Calculated properties

r²SCAN with HSE06 band edges predicts that a zinc-site vacancy in orthorhombic ordered Cd$_{0.75}$Zn$_{0.25}$O in Pmn2$_1$, orthorhombic (remark: further charges may be stable) has an E(2+/0) - E$_{VBM}$ of 0.62 eV, an E$_{CBM}$ - E(2+/0) of 0.68 eV, an E(0/-) - E$_{VBM}$ of 1.03 eV, an E$_{CBM}$ - E(0/-) of 0.28 eV, an E(-/2-) - E$_{VBM}$ of 1.15 eV and an E$_{CBM}$ - E(-/2-) of 0.16 eV.

r²SCAN with HSE06 band edges predicts that a boron-site vacancy in triclinic Ba$_3$Si$_2$B$_6$O$_{16}$ in P$\bar{1}$, triclinic (Wyckoff site 2i, x = 0.48, y = 0.09, z = 0.25) (remark: further charges may be stable) has an E(2-/3-) - E$_{VBM}$ of 2.88 eV and an E$_{CBM}$ - E(2-/3-) of 4.50 eV.

DD-RSH-CAM predicts that an oxygen-site vacancy in triclinic ordered In$_{0.25}$Ga$_{1.75}$O$_3$ in P$\bar{1}$, triclinic (Wyckoff site 2i, x = 0.06, y = 0.27, z = 0.04) (remark: further charges may be stable) has an E(2+/0) - E$_{VBM}$ of 3.78 eV and an E$_{CBM}$ - E(2+/0) of 1.64 eV.

HSE predicts that a gallium dopant on a hafnium site paired with a gallium dopant on a hafnium site in ordered Hf$_{0.5}$Zr$_{0.5}$O$_2$ in Pc, monoclinic (alloy with ordered site occupancy) (remark: some electrons of Ga_Hf–Ga_Hf(-4) may be the host's own) has an E(2-/4-) - E$_{VBM}$ of 5.27 eV and an E$_{CBM}$ - E(2-/4-) of 0.31 eV.

PBE0 gives C on O's site next to Sn on Hf's site in monoclinic HfO2 in P21/c (remark: the host may rearrange around C_O–Sn_Hf(+6); C_O–Sn_Hf(+6) may not be converged) an E(6+/4+) - E$_{VBM}$ of 1.87 eV.

HSE predicts that C on N's site in Sr2TaN3 in C2/c (site 4e at 0 0.58 0.25) has an E(3+/2+) - E$_{VBM}$ of 0.97 eV, an E$_{CBM}$ - E(3+/2+) of 2.54 eV, an E(2+/-) - E$_{VBM}$ of 1.14 eV and an E$_{CBM}$ - E(2+/-) of 2.37 eV.

HSE predicts that antisite lithium on the tantalum sublattice in monoclinic TaLi$_5$O$_5$ in C2/m, monoclinic has an E(3-/4-) - E$_{VBM}$ of 2.81 eV and an E$_{CBM}$ - E(3-/4-) of 2.55 eV.

DD-RSH-CAM predicts that an arsenic-site vacancy in tetragonal MgAs$_2$ in I4$_1$22, tetragonal has an E(+/-) - E$_{VBM}$ of 1.21 eV and an E$_{CBM}$ - E(+/-) of 0.38 eV.

HSE gives a chromium dopant on a zinc site in monoclinic Zn$_3$Se$_2$S in Cc, monoclinic (site 4a: 0.02 0.42 0.01) an E(+/0) - E$_{VBM}$ of 0.56 eV, an E$_{CBM}$ - E(+/0) of 2.11 eV, an E(0/-) - E$_{VBM}$ of 2.29 eV and an E$_{CBM}$ - E(0/-) of 0.39 eV.

r²SCAN with HSE06 band edges predicts that a chlorine dopant on an oxygen site in X1-Y$_2$SiO$_5$ (on the 4e position, fractional coordinates 0.11, 0.12, 0.94) (remark: further charges may be stable) has an E(+/0) - E$_{VBM}$ of 5.52 eV and an E$_{CBM}$ - E(+/0) of 1.00 eV.

HSE gives Al on Si's site in Zn2SiO4 in I-42d (remark: further charges may be stable) an E(0/-) - E$_{VBM}$ of 1.05 eV and an E$_{CBM}$ - E(0/-) of 3.68 eV.

HSE gives a hydrogen interstitial defect in rhombohedral YRbS$_2$ in R$\bar{3}$m, rhombohedral an E(+/-) - E$_{VBM}$ of 2.18 eV and an E$_{CBM}$ - E(+/-) of 1.08 eV.

HSE gives a molybdenum dopant on a vanadium site in monoclinic V$_3$IrO$_9$ in C2/c, monoclinic (on the 4e position, fractional coordinates 0, 0.47, 0.25) (remark: further charges may be stable) an E(+/0) - E$_{VBM}$ of 0.90 eV and an E$_{CBM}$ - E(+/0) of 0.77 eV.

HSE predicts that a hydrogen interstitial defect in orthorhombic Ga$_2$CaSe$_4$ in Fddd, orthorhombic has an E(+/-) - E$_{VBM}$ of 1.92 eV and an E$_{CBM}$ - E(+/-) of 1.11 eV.

DD-RSH-CAM gives Ba vacancy in BaGeSi3O9 in P-6c2 (remark: further charges may be stable) an E(-/2-) - E$_{VBM}$ of 2.88 eV and an E$_{CBM}$ - E(-/2-) of 5.56 eV.

r²SCAN with HSE06 band edges gives a vanadium dopant on a copper site in orthorhombic PdCuSbS$_3$ in P2$_1$2$_1$2$_1$, orthorhombic (remark: further charges may be stable) an E(2+/+) - E$_{VBM}$ of 0.76 eV, an E$_{CBM}$ - E(2+/+) of 0.58 eV, an E(+/0) - E$_{VBM}$ of 1.28 eV and an E$_{CBM}$ - E(+/0) of 0.07 eV.

HSE gives a hydrogen interstitial defect in orthorhombic BiLuO$_3$ in Pnma, orthorhombic an E(+/-) - E$_{VBM}$ of 2.64 eV and an E$_{CBM}$ - E(+/-) of 1.32 eV.

HSE gives a ruthenium interstitial defect in rhombohedral YOF an E(+/0) - E$_{VBM}$ of 4.69 eV and an E$_{CBM}$ - E(+/0) of 1.96 eV.

DD-RSH-CAM gives Mg on Al's site in Ga7AlSb8 in F-43m an E(0/-) - E$_{VBM}$ of 0.02 eV and an E$_{CBM}$ - E(0/-) of 1.01 eV.

r²SCAN with HSE06 band edges predicts that Mo on Nb's site in Nb2MoO8 in P1 (site 1a at 0 0 0) (remark: further charges may be stable) has an E(+/0) - E$_{VBM}$ of 2.51 eV and an E$_{CBM}$ - E(+/0) of 0.79 eV.

r²SCAN+rVV10 with HSE06 band edges predicts that an aluminum dopant on a zinc site in tetragonal ordered Cd$_{0.25}$Zn$_{0.75}$Se in P$\bar{4}$m2, tetragonal (Wyckoff 2f, x = 0.5, y = 0.5, z = 0.26) has an E(+/0) - E$_{VBM}$ of 2.09 eV and an E$_{CBM}$ - E(+/0) of 0.02 eV.

DD-RSH-CAM gives an oxygen-site vacancy in KTP-type KSnO$_5$P (site 4a: 0.24 0.54 0.68) an E(2+/0) - E$_{VBM}$ of 4.13 eV, an E$_{CBM}$ - E(2+/0) of 3.67 eV, an E(0/-) - E$_{VBM}$ of 6.38 eV, an E$_{CBM}$ - E(0/-) of 1.42 eV, an E(-/2-) - E$_{VBM}$ of 6.54 eV and an E$_{CBM}$ - E(-/2-) of 1.26 eV.

r²SCAN with HSE06 band edges predicts that a magnesium dopant on a copper site in monoclinic SnHgCu$_2$Se$_3$S in Cm, monoclinic has an E(+/0) - E$_{VBM}$ of 0.40 eV and an E$_{CBM}$ - E(+/0) of 0.01 eV.

HSE gives a selenium-site vacancy in rhombohedral ZnMgSeS in R3m, rhombohedral an E(2+/0) - E$_{VBM}$ of 1.76 eV, an E$_{CBM}$ - E(2+/0) of 1.26 eV, an E(0/-) - E$_{VBM}$ of 2.86 eV, an E$_{CBM}$ - E(0/-) of 0.16 eV, an E(-/2-) - E$_{VBM}$ of 2.93 eV and an E$_{CBM}$ - E(-/2-) of 0.10 eV.